Formula	Symmetry	Case	Method	Remark	Formation energy [eV]
Ir4Ca3Ge4	No. 217	neutral vacancy on the Ca sublattice, supercell size: 33 atoms, reference: pure elements	DFT (r2SCAN)	-	2.70
RhLaC2	No. 76	neutral vacancy on the La sublattice, supercell size: 32 atoms, reference: pure elements	hybrid DFT (HSE06)	doubtful: it includes the strain energy of another functional's geometry	5.98
PtBa5Se4	No. 87	neutral vacancy on the Se sublattice, Se-rich conditions	r2SCAN+rVV10	-	4.99
SnCuCa	No. 157	neutral vacancy on the Sn sublattice, supercell size: 27 atoms, reference: pure elements	DFT (PBEsol)	-	2.02
Ga2In2BAs5	No. 8	neutral vacancy on the As sublattice (site 5 of 5), supercell size: 50 atoms, reference: pure elements	hybrid DFT (HSE06)	doubtful: it includes the strain energy of another functional's geometry	1.95
Ca2Pt7CuP3	I-4m2	neutral Cu interstitial, 26-atom cell, from the pure elements	AM05	doubtful: it includes the strain energy of another functional's geometry	0.33
Al3Zr12Sc	No. 123	neutral vacancy on the Zr sublattice (site 4 of 5), supercell size: 32 atoms, reference: pure elements	DFT (PBEsol)	-	2.22
Au3Pt2Y3	No. 157	neutral Pt-on-Au antisite defect, supercell size: 24 atoms, reference: pure elements	DFT (r2SCAN)	-	-0.43